Calculations on Ca2LaRuO6 (space group Pc) with HSE yield a calculated minimum direct energy gap of 2.89 eV.